DFT results

crystal & symmetry & case & functional & remark & result & experiment \\
\hline
orthorhombic CuS & Cmcm, no. 63 & - & r²SCAN & - & vibrational entropy (50 K) 9.0 J/(mol K); vibrational entropy (100 K) 23.4 J/(mol K); vibrational entropy (200 K) 47.4 J/(mol K); vibrational entropy (298 K) 64.8 J/(mol K); vibrational entropy (600 K) 97.8 J/(mol K); vibrational entropy (1000 K) 122.8 J/(mol K) & CuS (hexagonal, P63/mmc): standard entropy = 66.5 J/(mol K) (298 K) \\
C$_{10}$H$_8$Br$_4$Cu$_2$S$_8$ & P2$_1$/c, no. 14 & - & r²SCAN+rVV10 & - & energy above hull 157 meV/atom; cohesive energy 4.21 eV/atom; states at Fermi level 0.19 per eV per atom; unenhanced Sommerfeld coefficient 14.4 mJ/(mol K²); density 2.76 g/cm³ & - \\
CoGe$_2$Ti(100) surface & P4/nmm, no. 129 & 3.7 Å film & PBEsol+DMFT & doubtful: the k-mesh, or the interpolation on it, may be too coarse & electronic heat capacity coefficient γ 4.948 mJ/(mol K²) & - \\
NiPtV & Pmmm, no. 47 & - & r²SCAN & - & energy above hull 39 meV/atom; cohesive energy 5.44 eV/atom; states at Fermi level 0.75 per eV per atom; unenhanced Sommerfeld coefficient 5.28 mJ/(mol K²); density 13.12 g/cm³; formation energy with spin-orbit coupling -0.437 eV/atom & - \\
Ge$_2$IrNi$_2$Pt & P4mm, no. 99 & - & PBEsol+DMFT & - & electronic heat capacity coefficient γ 8.040 mJ/(mol K²) & - \\
rock-salt MgSe & Fm$\bar{3}$m, no. 225 & - & r²SCAN, quasi-harmonic to first order, at constant pressure, with the electrons' part, if any & - & heat capacity at constant pressure at 300 K by r2SCAN 48.4 J/(mol K) & heat capacity = 47.98 J/(mol K) (rock salt, 298 K) \\
3C-CSi & F$\bar{4}$3m, no. 216 & - & r²SCAN & - & isochoric heat capacity (50 K) 0.4 J/(mol K); isochoric heat capacity (100 K) 4.2 J/(mol K); isochoric heat capacity (200 K) 16.0 J/(mol K); isochoric heat capacity (298 K) 26.4 J/(mol K); isochoric heat capacity (600 K) 41.4 J/(mol K); isochoric heat capacity (1000 K) 46.6 J/(mol K) & heat capacity = 27 J/(mol K) (3C, 298 K) \\
NbO$_6$RuSr$_2$ & I4/m, no. 87 & - & r²SCAN & - & energy above hull 7 meV/atom; cohesive energy 6.03 eV/atom; states at Fermi level 0.27 per eV per atom; unenhanced Sommerfeld coefficient 6.3 mJ/(mol K²); density 6.15 g/cm³ & - \\
Co$_2$Ir$_{12}$Ni & I4/m, no. 87 & +1.6% biaxial strain in the (001) plane & PBEsol+DMFT & - & electronic heat capacity coefficient γ 60.03 mJ/(mol K²) & - \\
β-BMo & Cmcm, no. 63 & +3.6% biaxial strain in the (100) plane & PBEsol+DMFT & - & electronic heat capacity coefficient γ 2.622 mJ/(mol K²) & unstrained BMo (phase not stated): Sommerfeld coefficient = 2.32 mJ/(mol K²) \\
Pd$_5$SbTi & P4/mmm, no. 123 & - & r²SCAN & - & energy above hull 31 meV/atom; cohesive energy 4.50 eV/atom; states at Fermi level 0.35 per eV per atom; unenhanced Sommerfeld coefficient 5.81 mJ/(mol K²); density 9.95 g/cm³; formation energy with spin-orbit coupling -0.532 eV/atom & - \\
FePt$_{12}$Sn$_3$ & P4/mmm, no. 123 & - & r²SCAN & - & energy above hull 6 meV/atom; cohesive energy 5.53 eV/atom; states at Fermi level 0.37 per eV per atom; unenhanced Sommerfeld coefficient 14.1 mJ/(mol K²); density 17.97 g/cm³; formation energy with spin-orbit coupling -0.328 eV/atom & - \\